According to r2SCAN+rVV10, UBa2Cs3Se6 (C2/m) (300 K) has a heat-carrier mean free path (median) of 17 nm, a median group velocity of heat-carrying phonons of 1.4 km/s and a median lifetime of the phonons responsible for heat conduction of 11 ps.

According to r2SCAN+U, Cr2InMnO6 (P1) (600 K) has a heat-carrier mean free path (median) of 31 nm, a median group velocity of heat-carrying phonons of 3.7 km/s and a median lifetime of the phonons responsible for heat conduction of 7.1 ps.

According to r2SCAN+U, PtNiBi2O6 (R3) (300 K) has a heat-carrier mean free path (median) of 63 nm, a median group velocity of heat-carrying phonons of 2.2 km/s and a median lifetime of the phonons responsible for heat conduction of 26 ps.

According to DFT (r2SCAN), zincblende GaAs (F-43m) (600 K) has a heat-carrier mean free path (median) of 78 nm, a median group velocity of heat-carrying phonons of 2.7 km/s and a median lifetime of the phonons responsible for heat conduction of 28 ps.

According to DFT (r2SCAN), Nd4Si2O7Se3 (I41/amd) (300 K) has a heat-carrier mean free path (median) of 16 nm, a median group velocity of heat-carrying phonons of 2.5 km/s and a median lifetime of the phonons responsible for heat conduction of 5.9 ps.

According to r2SCAN+rVV10, BiYCaSe4 (P2/m) (300 K) has a heat-carrier mean free path (median) of 23 nm, a median group velocity of heat-carrying phonons of 1.8 km/s and a median lifetime of the phonons responsible for heat conduction of 15 ps.

According to DFT (r2SCAN), AgInW2O8 (C2/c) (at 600 K) has a heat-carrier mean free path (median) of 10 nm, a median group velocity of heat-carrying phonons of 2.3 km/s and a median lifetime of the phonons responsible for heat conduction of 4.0 ps.

At the DFT (r2SCAN) level, CdCu2O4 (I41/a) (600 K) shows a heat-carrier mean free path (median) of 21 nm, a median group velocity of heat-carrying phonons of 2.9 km/s and a median lifetime of the phonons responsible for heat conduction of 6.6 ps.

According to DFT (r2SCAN), HfCuYS4 (Imma) (300 K) has a heat-carrier mean free path (median) of 58 nm, a median group velocity of heat-carrying phonons of 2.3 km/s and a median lifetime of the phonons responsible for heat conduction of 21 ps.

According to DFT (r2SCAN), CuLaBaO4 (I4mm) (300 K) has a heat-carrier mean free path (median) of 31 nm, a median group velocity of heat-carrying phonons of 2.9 km/s and a median lifetime of the phonons responsible for heat conduction of 8.9 ps.

At the DFT (r2SCAN) level, Cr2N (P-31m) (300 K) shows a heat-carrier mean free path (median) of 66 nm, a median group velocity of heat-carrying phonons of 3.8 km/s and a median lifetime of the phonons responsible for heat conduction of 18 ps.

At the DFT (r2SCAN) level, WZr3N6 (Cmc21) (600 K) shows a heat-carrier mean free path (median) of 18 nm, a median group velocity of heat-carrying phonons of 3.2 km/s and a median lifetime of the phonons responsible for heat conduction of 5.0 ps.

According to r2SCAN+U, inverse spinel NiFe2O4 (Imma) (at 300 K) has a heat-carrier mean free path (median) of 180 nm, a median group velocity of heat-carrying phonons of 3.9 km/s and a median lifetime of the phonons responsible for heat conduction of 36 ps.

According to r2SCAN+rVV10, Cu4ZrTe4 (I-42m) (at 300 K) has a heat-carrier mean free path (median) of 64 nm, a median group velocity of heat-carrying phonons of 1.9 km/s and a median lifetime of the phonons responsible for heat conduction of 28 ps.

According to r2SCAN+U, Sc2MnNiO6 (P21/c) (300 K) has a heat-carrier mean free path (median) of 20 nm, a median group velocity of heat-carrying phonons of 3.9 km/s and a median lifetime of the phonons responsible for heat conduction of 5.0 ps.

At the r2SCAN+U level, SnNiMgO4 (Imma) (300 K) shows a heat-carrier mean free path (median) of 180 nm, a median group velocity of heat-carrying phonons of 3.7 km/s and a median lifetime of the phonons responsible for heat conduction of 46 ps.

At the r2SCAN+rVV10 level, RbIn3S5 (P2/m) (at 300 K) shows a heat-carrier mean free path (median) of 3.5 nm, a median group velocity of heat-carrying phonons of 1.7 km/s and a median lifetime of the phonons responsible for heat conduction of 2.6 ps.

According to DFT (r2SCAN), KAlAs2O7 (P-1) (at 600 K) has a heat-carrier mean free path (median) of 1.1 nm, a median group velocity of heat-carrying phonons of 2.1 km/s and a median lifetime of the phonons responsible for heat conduction of 0.67 ps.

According to DFT (r2SCAN), NbKS2 (P63/mmc) (300 K) has a heat-carrier mean free path (median) of 43 nm, a median group velocity of heat-carrying phonons of 2.9 km/s and a median lifetime of the phonons responsible for heat conduction of 14 ps.

According to r2SCAN+rVV10, 2H-WTe2 (300 K) has a heat-carrier mean free path (median) of 120 nm, a median group velocity of heat-carrying phonons of 2.1 km/s and a median lifetime of the phonons responsible for heat conduction of 47 ps.

According to r2SCAN+rVV10, Ba2CaGa2As4 (C2/m) (at 600 K) has a heat-carrier mean free path (median) of 10 nm, a median group velocity of heat-carrying phonons of 2.0 km/s and a median lifetime of the phonons responsible for heat conduction of 4.8 ps.

At the DFT (r2SCAN) level, Mg2SrO3 (Immm) (300 K) shows a heat-carrier mean free path (median) of 12 nm, a median group velocity of heat-carrying phonons of 3.9 km/s and a median lifetime of the phonons responsible for heat conduction of 3.8 ps.

According to DFT (r2SCAN), SnZn2GeN4 (Pmn21) (600 K) has a heat-carrier mean free path (median) of 160 nm, a median group velocity of heat-carrying phonons of 3.3 km/s and a median lifetime of the phonons responsible for heat conduction of 40 ps.

According to r2SCAN+U, Rb2CoO3 (Cmce) (at 300 K) has a heat-carrier mean free path (median) of 26 nm, a median group velocity of heat-carrying phonons of 2.0 km/s and a median lifetime of the phonons responsible for heat conduction of 8.8 ps.